r²SCAN predicts that YSc2Au4Si4 [Immm] has an absorptive part of the interband relative permittivity at 0.5 eV of 41, an absorptive part of the interband relative permittivity at 0.75 eV of 21, an absorptive part of the interband relative permittivity at 1 eV of 20, an absorptive part of the interband relative permittivity at 1.25 eV of 20, an absorptive part of the interband relative permittivity at 1.5 eV of 22 and an absorptive part of the interband relative permittivity at 2 eV of 23.
r²SCAN gives cubic AlPtTa6 [Pm-3] a real part of the dielectric function at 633 nm of -3.5 and an optical dielectric constant (imaginary part, 633 nm) of 33.
r²SCAN gives Nb9AuIn [I4mm] a density ρ of 9.48 g/cc, a signed distance to the hull of all other phases (positive above) of 48 meV per atom, a cohesive energy of 5.83 eV/atom and a DOS(EF) of 0.92 per eV per atom.
r2SCAN+DMFT at 600 K with a fixed double counting, paramagnetic predicts that cubic CoFe4Nb4Sb4 [P-43m] (double counting: fixed, bands: r2scan, kelvin: 600) has a DMFT gap in the paramagnetic phase of 0.0 eV, a largest long-lived local moment along one axis in paramagnetic DMFT of 0.83 μ_B and a largest instantaneous local magnetic moment along one axis from DMFT of 1.69 μ_B.
r²SCAN gives Li3Y3SnS8 [R-3m] a r2SCAN Eg w/o SOC of 1.13 eV.
r²SCAN gives Ag2POF5 [Imm2] a density ρ of 4.160 g/cc, a mean NN distance of 1.757 Å, a lattice parameter along the a axis of 5.948 Å, a cell length b of 7.834 Å, a lattice constant c of 6.129 Å and a mean P-site bond distance (CN = 6) of 1.647 Å.
r²SCAN predicts that monoclinic Li2NpPb3S6 [C2/m] has a hole eff. mass (2° from c) of 0.59 m_0, a valence-band hole effective mass at an angle of 2° to the reciprocal axis a* of 1.6 m_0 and a hole mass along the b-axis of 1.8 m_0.
r2SCAN+rVV10 predicts that orthorhombic Bi2CaS4 [Pnma] has a vibrational Helmholtz energy A_vib at 50 K of 29 meV per atom, a vibrational Helmholtz energy A_vib at 100 K of 24 meV per atom, a vibrational Helmholtz energy A_vib at 200 K of 2 meV per atom, a vibrational Helmholtz energy A_vib at 298 K of -30 meV per atom, a vibrational Helmholtz energy A_vib at 600 K of -172 meV per atom and a vibrational Helmholtz energy A_vib at 1000 K of -420 meV per atom.
LDA gives orthorhombic GeSi2Sn3 [Imm2] a wavenumber of the lowest-lying optical phonon at the Brillouin zone centre (negative if imaginary) of 51.99 cm⁻¹.
r²SCAN predicts that cubic CuIrMgNb [F-43m] has an atomization energy per atom with SOC of 4.87 eV/atom.
r2SCAN+U+rVV10 predicts that monoclinic BiCrO4 [P2/c] has a ΔEf of -1.63 eV/atom.
BLYP predicts that orthorhombic CaO2S [Aea2] (remark: doubtful: it includes the strain energy of another functional's geometry) has a mixing energy relative to CaO3 and CaS3 in the Aea2 structure of -520.2 meV per atom.
r2SCAN+U gives CuCoF4 [Cmmm] a V/N of 11.4 A^3/atom.
GGA-PBEsol gives tetragonal AgIn5 [P4/mmm] a wavenumber of the lowest-lying optical phonon at the Brillouin zone centre (negative if imaginary) of 14.66 cm⁻¹.
r²SCAN predicts that the tetragonal BaInSnZn2(1 0 0) surface [P4/nmm] (4.6 Å film) has a surface energy γ of 0.74 J m-2.
vdW-DF3-opt2 gives orthorhombic PbS [Cmcm] a density ρ of 7.68 g/cc and a signed distance to the hull of all other phases (positive above) of 36 meV per atom. When PbS (phase not stated) is measured, the density is 7500 kg/m³ (cubic).